First-principles data

Within r2SCAN+rVV10, Li7F (P-3m1, no. 164) is found to have a plasma frequency spread Δωp (max − min) of 6.39 eV.

Within r2SCAN+U, Ba2CeWO6 (R-3, no. 148) is found to have a total magnetic moment per atom of 0.20 Bohr magnetons per atom.

LaRhSi3 (I4mm) was studied in r2SCAN meta-GGA, where its volume per atom equals 18.0 Å^3/atom.

Within r2SCAN+rVV10, CaPb2I6 (P-31m) is found to have a volume per atom of 41.8 Å^3/atom.